Computed values

With QSGW, we obtain for spinel ZnGa2O4 (Fd-3m) a minimum vertical gap E$_g$,dir in qsGW of 6.53 eV.